With DFT-PBEsol, we obtain for monoclinic AlBiTe3 (P21/m, #11) a volume of the conventional unit cell of 310.1 Å³, a number of formula units Z of 2 and a volume per atom of 31.01 Å³. With DFT-HSE06, we obtain for tetragonal CaCs2F4 (I4/mmm, #139) a volume of the unit cell (Z = 2) of 306.5 Å³. Calculations on NaCu3Se2 (P-3m1) with DFT (LDA) (remark: doubtful: it relaxed to a cell whose proportions differ from the given one's by over 8%) yield a unit cell volume (Z = 1) of 120.7 Å³ and a volume per atom of 20.11 Å³. Calculations on Ca3Rh2O6 (C2/m) with DFT-r2SCAN yield a unit cell volume of 275.4 Å³ and a number of formula units Z of 2. With BEEF-vdW, we obtain for monoclinic ZnCd3Te4 (Cm, #8) a volume of the conventional unit cell of 567.5 Å³ and a number of formula units Z of 2. With r²SCAN+U, we obtain for orthorhombic FeGa2P3O12 (Cmcm, #63) a unit cell volume of 753.8 Å³ and a number of formula units Z of 4. Calculations on tetragonal Ga4PdNiCo4Ir2Mn4 (I-42m, #121) with MACE-MPA-0 (machine-learned potential) yield a unit cell volume of 415.1 Å³, a number of atoms in the cell of 32 and a volume per atom of 12.97 Å³. Calculations on hexagonal delafossite CuScO2 with DFT (LDA) yield a unit-cell volume (8 atoms) of 97.15 Å³ and a volume per atom of 12.14 Å³. Calculations on rhombohedral Co8NbTa2Ti (R3m, #160) with DFT-r2SCAN (remark: doubtful) yield a unit cell volume (hexagonal axes, 36 atoms) of 459.2 Å³ and a volume per atom of 12.75 Å³. With DFT-r2SCAN, we obtain for rhombohedral IrCo3Sc2 (R-3m, #166) a cell volume (hexagonal axes, Z = 3) of 261.2 Å³. With PET-MAD-S 1.6 (machine-learned potential), we obtain for orthorhombic TiN (Immm, #71) a conventional cell volume (4 atoms) of 38.15 Å³ and a volume per atom of 9.538 Å³. With PET-OMAD-S (machine-learned potential), we obtain for NbSe2 (P63/mmc) a cell volume of 145.1 Å³ and a number of atoms in the cell of 6. With r²SCAN+rVV10, we obtain for monoclinic Cr2K3P3S12 (P21/c, #14) a cell volume (80 atoms) of 2056 Å³. Calculations on cubic Rh2TaMg (Fm-3m, #225) with BEEF-vdW yield a cell volume V of 251.5 Å³, a number of formula units Z of 4 and a volume per atom of 15.72 Å³. Calculations on YSeH (P-6m2) with PET-OMat-S (machine-learned potential) yield a unit cell volume of 50.28 Å³, a number of formula units Z of 1 and a volume per atom of 16.76 Å³. With LAK, we obtain for tetragonal Sn2CSi (P-4m2, #115) a conventional cell volume (Z = 1) of 88.70 Å³ and a volume per atom of 22.18 Å³. Calculations on AgAs2 (P21/c) with DFT-PBEsol yield a unit-cell volume (Z = 4) of 265.6 Å³. With DFT-PBEsol, we obtain for tetragonal GaCu2Si (P4/mmm, #123) a unit cell volume (4 atoms) of 51.88 Å³. Calculations on triclinic C5H8O4Se2 (P1, #1) with r²SCAN+D4 yield a cell volume V (Z = 1) of 209.0 Å³ and a volume per atom of 11.00 Å³. Calculations on rhombohedral Cu3Na2RbP2 (R-3m, #166) with DFT-r2SCAN yield a unit cell volume (hexagonal axes) of 486.7 Å³ and a number of atoms in the cell of 24. With DFT-PBEsol, we obtain for tetragonal BeCo2Ta (P4/mmm, #123) a unit-cell volume of 44.68 Å³ and a number of atoms in the cell of 4. With DFT (LDA), we obtain for cubic SnZrBa2O6 (Fm-3m, #225) a cell volume of 560.3 Å³ and a number of atoms in the cell of 40. With DFT (LDA), we obtain for K2SrPbSi2O7 (P3) a cell volume of 203.6 Å³ and a number of formula units Z of 1. With HSEsol, we obtain for tetragonal TlSe (I4/mcm, #140) a unit cell volume (Z = 8) of 443.0 Å³.